First-principles data

formula	space group	functional	density of electronic states at εF [per eV per atom]
PaFe2BiO8	I-4m2	r2SCAN+U	0.066
RhNiW	Imm2	DFT (r2SCAN)	0.67
Pt2Ir3Co2	Cmmm	DFT (r2SCAN)	0.91
ScMn4As2	P42/mnm	DFT (r2SCAN)	0.48
PdNb3	Cmmm	DFT (r2SCAN)	0.80
Mn23Ho6	Fm-3m	DFT (r2SCAN)	0.43
Al2VTa	P4/mmm	DFT (r2SCAN)	0.39
La6Sb2TeSe3	C2/m	r2SCAN+rVV10	0.44
Hf2Co2Al	Cmmm	DFT (r2SCAN)	0.49
MoGa	P4/nmm	DFT (r2SCAN)	0.50
Ru5CuAl6	Immm	DFT (r2SCAN)	0.40
Al5La3	Cmcm	DFT (r2SCAN)	0.64
NpAm2N4	Pbam	DFT (r2SCAN)	0.26
PtY4Te2Se	P2/m	r2SCAN+rVV10	0.50
Ga3Au4CaSr2	P-4m2	DFT (r2SCAN)	0.48
YAg2SnCl8	P2/m	r2SCAN+rVV10	0.27
Pt3CaGe2	C2/m	DFT (r2SCAN)	0.34
ZnBi2O6	P42/mnm	DFT (r2SCAN)	0.037
Zn2Ir7La3	R-3m	DFT (r2SCAN)	0.39
BaAg2ZnGa	Imm2	DFT (r2SCAN)	0.49
Y8PTe4S3	R-3m	r2SCAN+rVV10	0.26
PtIr3Ba2Sb4	P-4m2	DFT (r2SCAN)	0.51
Pd2Cu5Au	I4/mmm	DFT (r2SCAN)	0.29
Cu10MgSr	Pmmm	DFT (r2SCAN)	0.30